Calculated properties

clinopyroxene ZnSiO3 (C2/c), holes | r²SCAN with spin–orbit coupling | highest power factor over relaxation time (300 K) 11 ×10¹⁰ W/(m K² s) | highest power factor over relaxation time (600 K) 16 ×10¹⁰ W/(m K² s) | highest power factor over relaxation time (900 K) 17 ×10¹⁰ W/(m K² s)
Ba3PrRhO6 (R-3c) | r²SCAN shifted to the HSE06 gap (remark: 4f levels left out) | onset of direct absorption at 1 per μm 3.64 eV | calculated onset above band gap 0.09 eV | onset of direct absorption at 10 per μm 3.87 eV | direct absorption at 589 nm 0.00 per μm | efficiency of an ideal solar cell 0.5 μm thick by direct absorption 0.7 %
Ca₂La₄CoNi₃ (Cm) | vdW-DF3-opt1 | density of states within about 0.2 eV of the Fermi level 0.875 states/eV per atom
Li₄Mn₈Fe₃GaO₁₆ (P4̄m2) | r²SCAN+U | volume 12.2 Å³/atom
Na₂MgBr₂Cl₂ (I4/mmm) | DD-RSH-CAM | calculated smallest direct gap 7.089 eV
ZnBe₃Se₄ (I4̄2m), As on the Se site (As(Se)) | the study of a defect in HSE06 (with r²SCAN's lattice and size correction) | defect's donor level by HSE06, below the conduction-band bottom 3.11 eV | defect's acceptor level by HSE06, above the valence-band top 1.02 eV | defect's deepest level by HSE06, from the nearer band edge 1.02 eV
Li₂CaPbBr₆ (R3) | r²SCAN+rVV10 shifted to the HSE06 gap | refractive index at 589 nm (across c) 2.03 | refractive index at 589 nm (along c) 1.99
BaMn₂O₄(O₂)₂ (Fddd) | DFT (r2SCAN) | quadrupole coupling size (Mn) 75.2 MHz | highest NQR line (Mn) 22.4 MHz
Nb3PTe3 (P63/m) | DFT (r2SCAN) | wavelength (dip in reflectance) 460 nm | reflectance (dip in reflectance) 34 %
Fe₂CoSi (Immm) | DFT (r2SCAN) | reflectance (450 nm) 48 % | reflectance (550 nm) 51 % | reflectance (633 nm) 51 % | reflectance (650 nm) 52 %
MgVRuRh (F4̄3m) | DFT (r2SCAN) | formation energy -0.40 eV/atom
Zr₅Fe₄Rh (P4/mmm) | r²SCAN with spin–orbit coupling | spin magnetisation 0.23 T